MoPt12Al3 [P4/mmm] / r²SCAN / molybdenum electric field gradient (EFG) asymmetry parameter: 0.00
Ti4WIr [P-3m1] / r²SCAN / tungsten electric field gradient (EFG) asymmetry parameter: 0.00